Computed values

| Compound | Symmetry | System | Method | Result |
|---|---|---|---|---|
| V5 W4 Zn1 | P4/mmm | - | DFT-r2SCAN | V$_{zz}$(Zn) -1.75 ×10²¹ V/m²; η$_Q$(Zn) 0.00; unsigned quadrupole coupling constant (QCC) of Zn 5.17 MHz; highest pure quadrupole resonance frequency of zinc 1.55 MHz |
| 3R-MoSe2 | R3m | As on Se's site, site 3a at 0 0 0.42, in the growth that favours it most | r2SCAN+rVV10 with HSE06 band edges | formation energy E$_f$ of the defect with charge 0 for a Fermi level at the top of the valence band 0.93 eV; formation energy E$_f$ of the defect with charge -1 for a Fermi level at the top of the valence band 1.01 eV |
| N4 Sc3 Zr1 | Pm$\bar{3}$m | neutral Zr vacancy defect, relative to the pure elements, supercell of 32 atoms | DFT-r2SCAN | energy of formation 5.42 eV |
| H2 Nb3 Sn1 | Ama2 | - | DFT-r2SCAN | abs. cross section per particle volume (small sphere in water, 400–700 nm) 11 μm²/μm³; abs. cross section per particle volume (small sphere in water, 700–1350 nm) 4.1 μm²/μm³ |